Simulation summary

Crystal; Space group; Case; Theory; Remark; Result; measured
ZnSc6S5; C2/m; -; r2SCAN; -; "energy above hull 31 meV/atom; cohesive energy 5.17 eV/atom; states at Fermi level 0.35 per eV per atom; unenhanced Sommerfeld coefficient 9.8 mJ/(mol K²); density 3.79 g/cm³"; -
triclinic NiSb2F12; P-1; -; r²SCAN+U+rVV10; -; "isochoric heat capacity (50 K) 61 J/(mol K); isochoric heat capacity (100 K) 147 J/(mol K); isochoric heat capacity (200 K) 249 J/(mol K); isochoric heat capacity (298 K) 300 J/(mol K); isochoric heat capacity (600 K) 351 J/(mol K); isochoric heat capacity (1000 K) 366 J/(mol K)"; -
Nb2VRh; P42/mmc; -; r2SCAN; -; "energy above hull 64 meV/atom; cohesive energy 6.01 eV/atom; states at Fermi level 0.78 per eV per atom; unenhanced Sommerfeld coefficient 7.32 mJ/(mol K²); density 8.80 g/cm³"; -
orthorhombic Hf-Ta-W compound HfTaW; Imma; -; r2SCAN; -; "energy above hull 14 meV/atom; cohesive energy 7.50 eV/atom; states at Fermi level 1.15 per eV per atom; unenhanced Sommerfeld coefficient 8.16 mJ/(mol K²); density 15.87 g/cm³; formation energy with spin-orbit coupling -0.067 eV/atom"; -
tetragonal calcium manganese palladium arsenide (Ca2MnPd3As4); P-4m2; -; r2SCAN; -; "energy above hull 51 meV/atom; cohesive energy 3.91 eV/atom; states at Fermi level 0.39 per eV per atom; unenhanced Sommerfeld coefficient 9.1 mJ/(mol K²); density 6.55 g/cm³"; -
amorphous (SnO2)0.77(ZnO)0.13(WO3)0.1; -; -; r²SCAN+rVV10; a learned potential made the glass; "vibrational entropy at 300 K 2.43 k_B per atom; zero-point energy 68.9 meV/atom"; -
orthorhombic Fe-Ni-Ir compound Fe3Ni2Ir; Cmmm; -; r2SCAN; -; "energy above hull 73 meV/atom; cohesive energy 5.15 eV/atom; states at Fermi level 0.75 per eV per atom; unenhanced Sommerfeld coefficient 10.62 mJ/(mol K²); density 11.1 g/cm³; formation energy with spin-orbit coupling -0.081 eV/atom"; -
tetragonal Ti-Au compound Ti3Au; P4/mmm; -; PBEsol+DMFT; -; electronic heat capacity coefficient γ 14.068 mJ/(mol K²); -
tetragonal Ba-Mg-In compound Ba5Mg4In4; I4/m; -; r2SCAN; -; "energy above hull 50 meV/atom; cohesive energy 2.42 eV/atom; states at Fermi level 0.75 per eV per atom; unenhanced Sommerfeld coefficient 22.9 mJ/(mol K²); density 4.47 g/cm³"; -
monoclinic barium titanium oxide (Ba2Ti6O13); C2/m; -; r²SCAN+U; -; "isochoric heat capacity (50 K) 55 J/(mol K); isochoric heat capacity (100 K) 158 J/(mol K); isochoric heat capacity (200 K) 319 J/(mol K); isochoric heat capacity (298 K) 403 J/(mol K); isochoric heat capacity (600 K) 487 J/(mol K); isochoric heat capacity (1000 K) 510 J/(mol K)"; -
monoclinic lanthanum rhodium platinum bromide (La4RhPtBr2); P2/m; -; r²SCAN+rVV10; -; "energy above hull 0.0 meV/atom; cohesive energy 5.37 eV/atom; states at Fermi level 0.63 per eV per atom; unenhanced Sommerfeld coefficient 11.92 mJ/(mol K²); density 7.05 g/cm³; formation energy with spin-orbit coupling -1.386 eV/atom"; -
orthorhombic LaSeF; Pnma; -; r²SCAN+rVV10; -; "vibrational entropy (50 K) 14.7 J/(mol K); vibrational entropy (100 K) 41.1 J/(mol K); vibrational entropy (200 K) 81.3 J/(mol K); vibrational entropy (298 K) 108.3 J/(mol K); vibrational entropy (600 K) 159.0 J/(mol K); vibrational entropy (1000 K) 196.8 J/(mol K)"; -
orthorhombic Mg-Ga-Al compound Mg3GaAl; Immm; -; r2SCAN; -; "energy above hull 69 meV/atom; cohesive energy 2.35 eV/atom; states at Fermi level 0.32 per eV per atom; unenhanced Sommerfeld coefficient 3.75 mJ/(mol K²); density 2.79 g/cm³"; -
Sc4Pt2PdLi; R-3m; -; PBEsol+DMFT; -; electronic heat capacity coefficient γ 16.440 mJ/(mol K²); -
hexagonal WSi2; P6222; -; PBEsol; -; "lowest optical phonon at the zone centre (negative if imaginary) 154.7 cm⁻¹; mean linear thermal expansion coefficient at 300 K 6.951 10⁻⁶/K; thermal expansion coefficient across the c axis at 300 K 7.942 10⁻⁶/K; thermal expansion coefficient along the c axis at 300 K 4.969 10⁻⁶/K; mean Grüneisen parameter at 300 K 1.844; heat capacity at constant pressure at 300 K 64.74 J/(mol K)"; "WSi2 (C11b, I4/mmm): linear thermal expansion coefficient 8.28 10⁻⁶/K; WSi2 (I4/mmm): linear thermal expansion coefficient 11.3 10⁻⁶/K (along c), heat capacity 64.27 J/(mol K) (298.15 K); WSi2 (tetragonal, I4/mmm): linear thermal expansion coefficient 7.5 10⁻⁶/K (single crystal, in the basal plane, 293 to 1073 K)"
orthorhombic zirconium silicide (ZrSi3); Pmma; -; PET-MAD, harmonic, on a structure that the potential relaxed and DFT didn't; -; "ratio of the lowest phonon gap's upper edge to its lower (1 if there is no gap) by a learned potential 1; zero-point energy by a learned potential 50.3 meV per atom; vibrational entropy at 298 K by a learned potential 90.4 J/(mol K)"; -
YFe4Sb2; P42/mnm; -; r2SCAN; -; "energy above hull 214 meV/atom; cohesive energy 4.17 eV/atom; states at Fermi level 0.55 per eV per atom; unenhanced Sommerfeld coefficient 9.03 mJ/(mol K²); density 7.45 g/cm³; formation energy with spin-orbit coupling -0.184 eV/atom"; -
cubic niobium silicide (NbSi); P213; (001) facet, 5.0 Å film; PBEsol+DMFT; -; electronic heat capacity coefficient γ 3.768 mJ/(mol K²); -
Zr3Co2Zn9; Immm; -; r2SCAN; -; "energy above hull 50 meV/atom; cohesive energy 3.07 eV/atom; states at Fermi level 0.49 per eV per atom; unenhanced Sommerfeld coefficient 16.2 mJ/(mol K²); density 7.60 g/cm³"; -
tetragonal Sr-Mg-Pt-Sn compound Sr2MgPt4Sn3; P-4m2; -; r2SCAN; -; "energy above hull 26 meV/atom; cohesive energy 4.65 eV/atom; states at Fermi level 0.51 per eV per atom; unenhanced Sommerfeld coefficient 11.9 mJ/(mol K²); density 9.71 g/cm³; formation energy with spin-orbit coupling -0.835 eV/atom"; -
tetragonal yttrium nickel phosphide (YNiP2); I-4m2; -; r2SCAN; -; "energy above hull 34 meV/atom; cohesive energy 5.04 eV/atom; states at Fermi level 0.31 per eV per atom; unenhanced Sommerfeld coefficient 2.92 mJ/(mol K²); density 5.25 g/cm³"; -
monoclinic Ca4Te2SeS; P2/m; -; r²SCAN+rVV10; -; "vibrational entropy (50 K) 29.6 J/(mol K); vibrational entropy (100 K) 99.2 J/(mol K); vibrational entropy (200 K) 211.2 J/(mol K); vibrational entropy (298 K) 284.8 J/(mol K); vibrational entropy (600 K) 420.8 J/(mol K); vibrational entropy (1000 K) 522.4 J/(mol K)"; -
Cu2ZnGeTe4; I-42m; -; r²SCAN+rVV10; -; "isochoric heat capacity (50 K) 81.6 J/(mol K); isochoric heat capacity (100 K) 145.6 J/(mol K); isochoric heat capacity (200 K) 183.2 J/(mol K); isochoric heat capacity (298 K) 192.0 J/(mol K); isochoric heat capacity (600 K) 197.6 J/(mol K); isochoric heat capacity (1000 K) 199.2 J/(mol K)"; -
cubic strontium bismuth copper oxide (SrBi4Cu3O12); Im-3; -; r2SCAN; -; "energy above hull 82 meV/atom; cohesive energy 4.01 eV/atom; states at Fermi level 0.10 per eV per atom; unenhanced Sommerfeld coefficient 4.6 mJ/(mol K²); density 8.11 g/cm³; formation energy with spin-orbit coupling -1.074 eV/atom"; -
ZnCo2F6; P-31m; -; r²SCAN+U; -; "vibrational entropy (50 K) 11.7 J/(mol K); vibrational entropy (100 K) 51.3 J/(mol K); vibrational entropy (200 K) 139.5 J/(mol K); vibrational entropy (298 K) 210.6 J/(mol K); vibrational entropy (600 K) 355.5 J/(mol K); vibrational entropy (1000 K) 467.1 J/(mol K)"; -
rhombohedral Y-Pd-Zn-Ga compound Y4Pd2ZnGa; R-3m; -; PBEsol+DMFT; -; electronic heat capacity coefficient γ 12.744 mJ/(mol K²); -
Sc2TiNi9; P4/mmm; -; r2SCAN; -; "energy above hull 24 meV/atom; cohesive energy 4.95 eV/atom; states at Fermi level 0.68 per eV per atom; unenhanced Sommerfeld coefficient 19.3 mJ/(mol K²); density 7.66 g/cm³"; -
tetragonal La-Hf-Nb-Ir compound LaHfNbIr2; I-4m2; -; r2SCAN; -; "energy above hull 17 meV/atom; cohesive energy 6.98 eV/atom; states at Fermi level 0.53 per eV per atom; unenhanced Sommerfeld coefficient 6.30 mJ/(mol K²); density 12.12 g/cm³; formation energy with spin-orbit coupling -0.787 eV/atom"; -
cubic Pd-Pb compound Pd3Pb; Pm-3m; -; PBEsol; -; "mean linear thermal expansion coefficient at 300 K 12.99 10⁻⁶/K; mean Grüneisen parameter at 300 K 2.533; heat capacity at constant pressure at 300 K 100.36 J/(mol K); entropy at 298.15 K 163.28 J/(mol K)"; -
monoclinic Mg-Pd compound Mg3Pd7; C2/m; -; r2SCAN; -; "energy above hull 9 meV/atom; cohesive energy 3.91 eV/atom; states at Fermi level 0.59 per eV per atom; unenhanced Sommerfeld coefficient 13.9 mJ/(mol K²); density 8.89 g/cm³"; -
tetragonal iridium nickel silicide (IrNiSi); P4/nmm; (001) facet, 11.9 Å film; PBEsol+DMFT; -; electronic heat capacity coefficient γ 5.457 mJ/(mol K²); -
monoclinic Sc-Au-In compound Sc6AuIn3; P21/m; -; r2SCAN; -; "energy above hull 63 meV/atom; cohesive energy 4.00 eV/atom; states at Fermi level 0.55 per eV per atom; unenhanced Sommerfeld coefficient 12.9 mJ/(mol K²); density 6.04 g/cm³; formation energy with spin-orbit coupling -0.530 eV/atom"; -